Calculated properties

* YCu4Au3O12 (Im-3): r2SCAN volume 10 Å³/atom